r²SCAN run on hexagonal Bi₂FeZr₆ (P6̄2m) finished: heat of formation = -0.34 eV atom⁻¹
r2SCAN+rVV10 run on monoclinic Hg₂SrO₂ (C2/m) finished: heat of formation = -1.46 eV atom⁻¹
r²SCAN run on hexagonal CuLi₂As (P6₃/mmc) finished: heat of formation = -0.48 eV atom⁻¹
r²SCAN run on tetragonal BeCu₃P₂ (P4̄m2) finished: heat of formation = -0.15 eV atom⁻¹
r2SCAN+rVV10 run on hexagonal PaRbSe₃ (P6₃cm), spin-unpolarized finished: heat of formation = -1.54 eV atom⁻¹
r²SCAN run on rhombohedral ZrY₂CaO₆ (R3) finished: heat of formation = -3.70 eV atom⁻¹
r2SCAN+rVV10 run on monoclinic SnCaRb₂Po₄ (P2/m) finished: heat of formation = -0.81 eV atom⁻¹
r²SCAN run on tetragonal Tl₂YbSr₂H₂ (I4/mmm) finished: heat of formation = -0.59 eV atom⁻¹
r2SCAN+rVV10 run on rhombohedral SrBaO₂ (R3̄m) finished: heat of formation = -2.91 eV atom⁻¹
PBEsol run on fluorite-type silica (Fm3̄m) finished: heat of formation = -1.74 eV atom⁻¹; vs lab value: SiO2 (alpha quartz, P3121): formation enthalpy -910.94 kJ/mol
r²SCAN run on W2CrB6 (P6/mmm) finished: heat of formation = -0.18 eV atom⁻¹
r²SCAN run on CrSi2-type WAl2 (P6222) finished: heat of formation = -0.02 eV atom⁻¹
r²SCAN run on orthorhombic Ti₂LaLiO₆ (Pmc2₁) finished: heat of formation = -3.34 eV atom⁻¹
r2SCAN+rVV10 run on monoclinic Hg₉O₂ (C2/m) finished: heat of formation = -0.12 eV atom⁻¹
r²SCAN run on tetragonal Th₂PbON (I4̄m2) finished: heat of formation = -2.22 eV atom⁻¹
r2SCAN+rVV10 run on perovskite potassium copper fluoride (I4/mcm) finished: heat of formation = -2.43 eV atom⁻¹
r2SCAN+rVV10 run on orthorhombic Au₃Cs₂ (Immm) finished: heat of formation = -0.32 eV atom⁻¹
PBE run on rhombohedral GaAlB₂O₆ (R3̄) finished: heat of formation = -2.39 eV atom⁻¹
r²SCAN run on cubic HfCdF₆ (Fm3̄m) finished: heat of formation = -3.49 eV atom⁻¹
r²SCAN run on hexagonal InPtAc (P6̄2m) finished: heat of formation = -1.05 eV atom⁻¹
r2SCAN+D4 run on trigonal CdHg₂Br₂F₄ (P3̄m1) finished: heat of formation = -1.48 eV atom⁻¹
PBEsol run on tetragonal IrScSi₃ (I4mm) finished: heat of formation = -0.68 eV atom⁻¹
r²SCAN run on tetragonal TiCu₂Tl₂Se₄ (P4₂/mcm) finished: heat of formation = -0.73 eV atom⁻¹
r²SCAN run on tetragonal LiRbS (P4/nmm) finished: heat of formation = -1.39 eV atom⁻¹
r2SCAN+rVV10 run on monoclinic Y₆B₇F₆ (C2/m) finished: heat of formation = -2.09 eV atom⁻¹
PET-OMat-S (machine-learned potential) run on tetragonal TeSe (P4/mmm) finished: heat of formation = 0.09 eV atom⁻¹
PET-OMAD-S (machine-learned potential) run on hexagonal titanium carbide (TiC) (P6₃/mmc) finished: heat of formation = -0.59 eV atom⁻¹; vs lab value: TiC (Fm-3m): formation enthalpy -183.5 kJ/mol (298 K)
r²SCAN run on NiP3 (Im-3) finished: heat of formation = -0.33 eV atom⁻¹; vs lab value: formation enthalpy -157.8 kJ/mol (298 K, relative to white phosphorus)
r2SCAN+rVV10 run on KNaSeS (P63mc) finished: heat of formation = -1.04 eV atom⁻¹
r²SCAN run on orthorhombic TaO₂I (Cmcm) finished: heat of formation = -2.35 eV atom⁻¹
r2SCAN+D4 run on beta-zinc molybdate finished: heat of formation = -2.02 eV atom⁻¹; vs lab value: ZnMoO4 (P-1): formation enthalpy -1139.7 kJ/mol
PBEsol run on tetragonal BAl₂P₂As (I4̄m2) finished: heat of formation = -0.22 eV atom⁻¹